{"formula": "FrTi3F9", "sg": "C2/m", "xc": "r2SCAN+U", "DOS at the Fermi level [per eV per atom]": 0.23}
{"formula": "Ca3Pt2Zn3", "sg": "Pnma", "xc": "r2SCAN meta-GGA", "DOS at the Fermi level [per eV per atom]": 0.39}
{"formula": "HfRhGa5", "sg": "P4/mmm", "xc": "r2SCAN meta-GGA", "DOS at the Fermi level [per eV per atom]": 0.30}
{"formula": "ScMg4Zn7", "sg": "P3m1", "xc": "r2SCAN meta-GGA", "DOS at the Fermi level [per eV per atom]": 0.36}